- MgHgZn2Se2S2 in #8: DFT-r2SCAN bulk modulus B 60 GPa
- Bi12GeO20 in I23: DFT-PBEsol bulk modulus B 61 GPa [measured: bulk modulus = 63.3 GPa]